First-principles data

We ran r²SCANh on SrMgSnSe₄ [Fdd2] and found that its formation enthalpy is -1.3 eV per atom.

When PbTi₃O₇ [P2₁/m] is calculated with r2SCAN, the average linear TEC at T = 100 K is 4.7 10⁻⁶/K, the average linear TEC at T = 200 K is 7.7 10⁻⁶/K, the average linear TEC at T = 300 K is 9.1 10⁻⁶/K, the average linear TEC at T = 400 K is 9.9 10⁻⁶/K, the average linear TEC at T = 500 K is 10.3 10⁻⁶/K and the average linear TEC at T = 700 K is 10.7 10⁻⁶/K.

We ran r²SCAN with HSE06 band edges on the point defect Vac_Ag in AgZn₃GaS₅ [P1] (site 1a at 0.5 0.13 0.4) (remark: further charges may be stable) and found that its no. of unpaired electrons for defect charge 0 is 1 and its no. of unpaired electrons for defect charge -1 is 0.00.

We ran HSE06 on MgZnBr4 [C2/m] and found that its theoretical VBM–CBM gap is 4.6 eV.

We ran r2SCAN on Rb₃ZnSn₄ [Pmmn] and found that its V_zz at the Zn nucleus is -6.33 ×10²¹ V/m², its Zn quadrupolar asymmetry parameter η_Q is 0.16, its Zn NQCC (absolute value) is 18.7 MHz and its highest Zn NQR frequency is 5.58 MHz.

When Nb₃WMo [C2/m] is calculated with r2SCAN, the Drude plasma frequency is 6.38 eV, the rms electron group velocity at E_F is 6.23 ×10⁵ m/s, the product of electrical resistivity ρ and carrier mean free path λ is 8.14 ×10⁻¹⁶ Ω m², the ω_p,min is 6.10 eV, the maximum plasma energy ħω_p is 6.85 eV and the electrical resistivity times electron mean free path (ρ·λ) for transport along the best axis is 7.24 ×10⁻¹⁶ Ω m².

When C₁₂H₈O₁₀P₂W₂ [P-1] is calculated with r²SCAN+rVV10, the bulk modulus K is 12 GPa.

We ran r2SCAN on Li3TbBi2 [P-3m1] and found that its bulk modulus K is 42 GPa.

We ran r2SCAN on BaPr₂Sc₂O₇ [P4₂/mnm] and found that its average atomic basin volume of barium from Bader analysis is 22.7 Å³, its average atomic basin volume of praseodymium from Bader analysis is 17.5 Å³, its average atomic basin volume of scandium from Bader analysis is 8.1 Å³ and its average atomic basin volume of oxygen from Bader analysis is 14.2 Å³.

When BaMgBiI [R-3m] is calculated with r²SCAN shifted to the HSE06 gap+SOC, the refractive index n (λ → ∞) is 2.70, the electronic dielectric constant is 7.27, the refractive index n (λ = 589 nm) is 3.31, the Δn(λ → ∞) is 0.103, the optical birefringence at 589 nm is 0.041 and the direct-transition absorption onset at α = 1 × 10⁴ cm⁻¹ is 1.51 eV.

We ran r²SCAN+rVV10 on BiF₅ [C2/c] and found that its formation enthalpy is -2.0 eV per atom.

When the 57Fe Mössbauer spectrum of Ti8FeAu3 [P4/mmm] is calculated with r2SCAN, the δ(Fe) relative to α-Fe is -0.27 mm/s, the quadrupole splitting ΔE_Q of Fe is 0.01 mm/s, the V_zz at the Fe nucleus is 0.05 ×10²¹ V/m² and the Fe quadrupolar asymmetry parameter η_Q is 0.00.

We ran PET-MAD-S 1.6 (machine-learned potential) on Na₃BiSb₂Te₆ [C2/m] and found that its formation enthalpy is -0.6 eV per atom.

We ran r²SCAN+U on K2VF5 [Immm] and found that its 44 component of the elastic stiffness tensor in Voigt notation is 7.1 GPa, its 55 component of the elastic stiffness tensor in Voigt notation is 9.1 GPa and its 66 component of the elastic stiffness tensor in Voigt notation is 34.1 GPa.

We ran r2SCAN on ZnTiO₃ [P-1] and found that its E_hull is 135 meV per atom, its energy of cohesion is 5.47 eV per atom and its ρ is 3.80 g cm⁻³. Experimentally, ZnTiO3 (R-3) has a density of 5.12 g/cm³ (298 K).

When Cu₂ScGaO₄ [P-3m1] (at 300 K) is calculated with r2SCAN, the 50% quantile of the κ_L-weighted phonon frequency distribution is 82 cm^-1 and the 90% quantile of the κ_L-weighted phonon frequency distribution is 250 cm^-1.